Formula  Space group  Method  Unit cell volume [Å³]  Number of atoms in the cell  Volume per atom [Å³]
V4NiZn  P4/mmm  HSE  76.21  6  12.70